Calculated properties

Ti₄GeSi₇ (I2₁2₁2₁, No. 24), migration of the Si interstitial, path: the easiest that leads in all three directions by r2SCAN on a learned potential's paths → activation energy for migration in all three dimensions 0.52 eV